DFT results

- CaSbS₂F [Pca2₁]: r2SCAN+rVV10 formation energy -1.9 eV per atom